First-principles data

Conduction-band electrons in alpha-sodium disulfide was studied in r2SCAN with spin–orbit coupling (remark: The undoped crystal's own electrons and holes change the coefficient by 10 μV/K or more up to 10¹⁸ per cm³ at 900 K, and the second set's often at heavier doping and lower temperature too. Those values hang on the gap, and on giving electrons and holes the same relaxation time. r2SCAN usually makes a gap too narrow. HSE06 gives these bands a gap of 1.89 eV), where its Seebeck coefficient at 600 K (doping 1e+18 per cm³) equals -647 μV/K, its Seebeck coefficient at 600 K (doping 1e+19 per cm³) equals -450 μV/K, its Seebeck coefficient at 600 K (doping 1e+20 per cm³) equals -265 μV/K and its Seebeck coefficient at 600 K (doping 1e+21 per cm³) equals -123 μV/K.
Conduction-band electrons in beta-potassium ditelluride was studied in HSE06 with spin–orbit coupling, where its Seebeck coefficient at 600 K (doping 1e+18 per cm³) equals -486 μV/K, its Seebeck coefficient at 600 K (doping 1e+19 per cm³) equals -292 μV/K and its Seebeck coefficient at 600 K (doping 1e+20 per cm³) equals -123 μV/K.
Holes in Cu3PSe4 [Pmn21] was studied in r2SCAN with spin–orbit coupling (remark: The undoped crystal's own electrons and holes change the coefficient by 10 μV/K or more up to 10¹⁹ per cm³ at 600 K and up to 10²⁰ at 900 K, and the second set's often at heavier doping and lower temperature too. Those values, of which some even have their sign reversed, hang on the gap, and on giving electrons and holes the same relaxation time. r2SCAN usually makes a gap too narrow. HSE06 gives these bands a gap of 1.02 eV), where its Seebeck coefficient at 600 K (doping 1e+18 per cm³) equals -23 μV/K, its Seebeck coefficient at 600 K (doping 1e+19 per cm³) equals 359 μV/K, its Seebeck coefficient at 600 K (doping 1e+20 per cm³) equals 225 μV/K and its Seebeck coefficient at 600 K (doping 1e+21 per cm³) equals 104 μV/K.
Conduction-band electrons in Bi₄As₂S₃ [No. 164] was studied in HSE06 with spin–orbit coupling, where its Seebeck coefficient at 600 K (doping 1e+18 per cm³) equals 55 μV/K and its Seebeck coefficient at 600 K (doping 1e+20 per cm³) equals -93 μV/K.
Within HSE06 with spin–orbit coupling, holes in La2N2S [C2/c] is found to have a Seebeck coefficient at 600 K (doping 1e+18 per cm³) of 680 μV/K, a Seebeck coefficient at 600 K (doping 1e+19 per cm³) of 482 μV/K, a Seebeck coefficient at 600 K (doping 1e+20 per cm³) of 286 μV/K and a Seebeck coefficient at 600 K (doping 1e+21 per cm³) of 111 μV/K.
Holes in YbMgSn [P-62m] was studied in r2SCAN with spin–orbit coupling (remark: The undoped crystal's own electrons and holes change the coefficient by 10 μV/K or more up to 10²¹ per cm³ at 300 K, up to 10²¹ at 600 K and up to 10²¹ at 900 K, and the second set's often at heavier doping and lower temperature too. Those values, of which some even have their sign reversed, hang on the overlap, and on giving electrons and holes the same relaxation time. r2SCAN can close a real gap; The holes are so heavy that they may hop rather than move in bands, which the calculation assumes), where its Seebeck coefficient at 600 K (doping 1e+18 per cm³) equals -114 μV/K, its Seebeck coefficient at 600 K (doping 1e+19 per cm³) equals -114 μV/K, its Seebeck coefficient at 600 K (doping 1e+20 per cm³) equals -115 μV/K and its Seebeck coefficient at 600 K (doping 1e+21 per cm³) equals -127 μV/K.
Valence-band holes in brizziite (sodium antimonate) was studied in HSE06 with spin–orbit coupling (remark: The holes are so heavy that they may hop rather than move in bands, which the calculation assumes), where its Seebeck coefficient at 600 K (doping 1e+18 per cm³) equals 905 μV/K, its Seebeck coefficient at 600 K (doping 1e+19 per cm³) equals 707 μV/K, its Seebeck coefficient at 600 K (doping 1e+20 per cm³) equals 508 μV/K and its Seebeck coefficient at 600 K (doping 1e+21 per cm³) equals 311 μV/K.
Within HSE06 with spin–orbit coupling, electrons in Ag5(PO4)Te [P4/nmm] is found to have a Seebeck coefficient at 600 K (doping 1e+18 per cm³) of -438 μV/K, a Seebeck coefficient at 600 K (doping 1e+19 per cm³) of -247 μV/K and a Seebeck coefficient at 600 K (doping 1e+20 per cm³) of -95 μV/K.
Within r2SCAN with spin–orbit coupling, conduction-band electrons in CaZn₂F₆ [No. 12] is found to have a Seebeck coefficient at 600 K (doping 1e+18 per cm³) of -508 μV/K, a Seebeck coefficient at 600 K (doping 1e+19 per cm³) of -312 μV/K and a Seebeck coefficient at 600 K (doping 1e+20 per cm³) of -135 μV/K.
Electrons in AgAsSe3F6 [C2/m] was studied in r2SCAN with spin–orbit coupling, where its Seebeck coefficient at 600 K (doping 1e+18 per cm³) equals -674 μV/K, its Seebeck coefficient at 600 K (doping 1e+19 per cm³) equals -475 μV/K, its Seebeck coefficient at 600 K (doping 1e+20 per cm³) equals -280 μV/K and its Seebeck coefficient at 600 K (doping 1e+21 per cm³) equals -102 μV/K.
Conduction-band electrons in LiSr₃NbO₆ [No. 167] was studied in r2SCAN with spin–orbit coupling, where its Seebeck coefficient at 600 K (doping 1e+18 per cm³) equals -747 μV/K, its Seebeck coefficient at 600 K (doping 1e+19 per cm³) equals -548 μV/K, its Seebeck coefficient at 600 K (doping 1e+20 per cm³) equals -351 μV/K and its Seebeck coefficient at 600 K (doping 1e+21 per cm³) equals -156 μV/K.
Conduction-band electrons in SrLaAgSe₂S [No. 63] was studied in r2SCAN with spin–orbit coupling, where its Seebeck coefficient at 600 K (doping 1e+18 per cm³) equals -568 μV/K, its Seebeck coefficient at 600 K (doping 1e+19 per cm³) equals -371 μV/K, its Seebeck coefficient at 600 K (doping 1e+20 per cm³) equals -185 μV/K and its Seebeck coefficient at 600 K (doping 1e+21 per cm³) equals -57 μV/K.
Within r2SCAN with spin–orbit coupling, valence-band holes in PbBi₆O₄(PO₄)₄ [No. 2] is found to have a Seebeck coefficient at 600 K (doping 1e+18 per cm³) of 744 μV/K, a Seebeck coefficient at 600 K (doping 1e+19 per cm³) of 545 μV/K, a Seebeck coefficient at 600 K (doping 1e+20 per cm³) of 348 μV/K and a Seebeck coefficient at 600 K (doping 1e+21 per cm³) of 155 μV/K.
Within HSE06 with spin–orbit coupling, conduction-band electrons in Ba₄SrO₅ [No. 87] is found to have a Seebeck coefficient at 600 K (doping 1e+18 per cm³) of -606 μV/K, a Seebeck coefficient at 600 K (doping 1e+19 per cm³) of -408 μV/K, a Seebeck coefficient at 600 K (doping 1e+20 per cm³) of -217 μV/K and a Seebeck coefficient at 600 K (doping 1e+21 per cm³) of -65 μV/K.
Within r2SCAN with spin–orbit coupling, conduction-band electrons in weberite-type Ag₂ZnAlF₇ is found to have a Seebeck coefficient at 600 K (doping 1e+18 per cm³) of -504 μV/K, a Seebeck coefficient at 600 K (doping 1e+19 per cm³) of -308 μV/K and a Seebeck coefficient at 600 K (doping 1e+20 per cm³) of -131 μV/K.
Within r2SCAN with spin–orbit coupling, valence-band holes in hafnium disulfide (HfS₂) [No. 166] (remark: The undoped crystal's own electrons and holes change the coefficient by 10 μV/K or more up to 10¹⁸ per cm³ at 900 K, and the second set's often at heavier doping and lower temperature too. Those values hang on the gap, and on giving electrons and holes the same relaxation time. r2SCAN usually makes a gap too narrow. HSE06 gives these bands a gap of 1.80 eV) is found to have a Seebeck coefficient at 600 K (doping 1e+18 per cm³) of 667 μV/K, a Seebeck coefficient at 600 K (doping 1e+19 per cm³) of 469 μV/K, a Seebeck coefficient at 600 K (doping 1e+20 per cm³) of 272 μV/K and a Seebeck coefficient at 600 K (doping 1e+21 per cm³) of 101 μV/K.
Within HSE06 with spin–orbit coupling, conduction-band electrons in In₃AsP₂ [No. 9] is found to have a Seebeck coefficient at 600 K (doping 1e+18 per cm³) of -248 μV/K and a Seebeck coefficient at 600 K (doping 1e+19 per cm³) of -96 μV/K.
Within r2SCAN with spin–orbit coupling, conduction-band electrons in Gd2S3-type yttrium oxide is found to have a Seebeck coefficient at 600 K (doping 1e+18 per cm³) of -536 μV/K, a Seebeck coefficient at 600 K (doping 1e+19 per cm³) of -340 μV/K, a Seebeck coefficient at 600 K (doping 1e+20 per cm³) of -157 μV/K and a Seebeck coefficient at 600 K (doping 1e+21 per cm³) of -41 μV/K.
Within r2SCAN with spin–orbit coupling, valence-band holes in La₂ZnO₄ [No. 12] is found to have a Seebeck coefficient at 600 K (doping 1e+18 per cm³) of 798 μV/K, a Seebeck coefficient at 600 K (doping 1e+19 per cm³) of 600 μV/K, a Seebeck coefficient at 600 K (doping 1e+20 per cm³) of 402 μV/K and a Seebeck coefficient at 600 K (doping 1e+21 per cm³) of 207 μV/K.
Within r2SCAN with spin–orbit coupling, conduction-band electrons in zinc orthotitanate (Zn₂TiO₄) [No. 95] is found to have a Seebeck coefficient at 600 K (doping 1e+18 per cm³) of -670 μV/K, a Seebeck coefficient at 600 K (doping 1e+19 per cm³) of -472 μV/K, a Seebeck coefficient at 600 K (doping 1e+20 per cm³) of -278 μV/K and a Seebeck coefficient at 600 K (doping 1e+21 per cm³) of -109 μV/K.
Within r2SCAN with spin–orbit coupling, conduction-band electrons in Na₅H₇Se₄O₁₈ [No. 2] is found to have a Seebeck coefficient at 600 K (doping 1e+18 per cm³) of -518 μV/K, a Seebeck coefficient at 600 K (doping 1e+19 per cm³) of -322 μV/K, a Seebeck coefficient at 600 K (doping 1e+20 per cm³) of -143 μV/K and a Seebeck coefficient at 600 K (doping 1e+21 per cm³) of -32 μV/K.
Within r2SCAN with spin–orbit coupling, electrons in GaSnSbO6 [P-31c] is found to have a Seebeck coefficient at 600 K (doping 1e+18 per cm³) of -389 μV/K, a Seebeck coefficient at 600 K (doping 1e+19 per cm³) of -200 μV/K and a Seebeck coefficient at 600 K (doping 1e+20 per cm³) of -64 μV/K.
Within r2SCAN with spin–orbit coupling, electrons in SnO [Cmce] is found to have a Seebeck coefficient at 600 K (doping 1e+18 per cm³) of -575 μV/K, a Seebeck coefficient at 600 K (doping 1e+19 per cm³) of -378 μV/K, a Seebeck coefficient at 600 K (doping 1e+20 per cm³) of -191 μV/K and a Seebeck coefficient at 600 K (doping 1e+21 per cm³) of -66 μV/K.
Within r2SCAN with spin–orbit coupling, conduction-band electrons in breyite (calcium metasilicate) is found to have a Seebeck coefficient at 600 K (doping 1e+18 per cm³) of -495 μV/K, a Seebeck coefficient at 600 K (doping 1e+19 per cm³) of -300 μV/K and a Seebeck coefficient at 600 K (doping 1e+20 per cm³) of -126 μV/K.